[r²SCAN] Pd₁₂AgSn₃ (space group P4/mmm): calculated band gap Eg = 0.00 eV
[r2SCAN+D3(BJ)] bromine(V) fluoride (space group Cmc2₁), at 3 GPa: calculated band gap Eg = 3.93 eV
[HSE] Ba3(BO3)(PO4) (space group P63mc): calculated band gap Eg = 5.00 eV
[r²SCAN] Sr₂Zr₇O₁₆ (space group R3̄): calculated band gap Eg = 4.57 eV
[PBE0] RbLiCuP (space group P2₁/m): calculated band gap Eg = 2.01 eV
[HSE] Nb4WGe3 (space group I4/mcm), (101) surface, 11.4 Å film: calculated band gap Eg = 0.00 eV
[HSE] NaSr₂DyF₈ (space group I4̄m2) (remark: 4f levels left out): calculated band gap Eg = 8.95 eV
[HSE] Mo₃TiSe₄Te₄ (space group Pm): calculated band gap Eg = 0.00 eV
[MS-PBEl] B2 VRu (space group Pm-3m): calculated band gap Eg = 0.00 eV [measured: band gap 0 eV (CsCl type, a metal, no gap)]
[HSE] beta-HfNBr (space group R-3m): calculated band gap Eg = 2.79 eV
[HSE] Li₃AcAs₂ (space group P3̄m1): calculated band gap Eg = 1.12 eV
[HSE] gadolinium oxide bromide (space group P4/nmm): calculated band gap Eg = 5.56 eV
[HSE] NaCr₃V₂Se₈ (space group C2/m): calculated band gap Eg = 0.50 eV
[r2SCAN+rVV10] AgBiSbS₄ (space group Imma): calculated band gap Eg = 0.00 eV
[MVS] CoNiSi₂ (space group Pmm2), 1 + 1 superlattice: calculated band gap Eg = 0.00 eV
[r²SCAN] Ti₃Bi (space group Pm3̄n): calculated band gap Eg = 0.00 eV [measured: Ti3Bi (phase not stated): band gap 0 eV (a metal, no gap)]